First-principles data

Be₄KAsSe₃ [Amm2] by PET-OMat, harmonic (on a structure that the potential relaxed and DFT didn't) -> ratio of the lowest phonon gap's upper edge to its lower (1 if there is no gap) by a learned potential 1.59, zero-point energy by a learned potential 49.4 meV per atom, vibrational entropy at 298 K by a learned potential 247.5 J/(mol K), harmonic heat capacity at 298 K by a learned potential 189.9 J/(mol K)
Pd₆Ca₅Ge₆ [Im3̄m] by PBEsol, quasi-harmonic to first order, at constant pressure, with the electrons' part, if any -> heat capacity at constant pressure at 300 K by PBEsol 416 J/(mol K)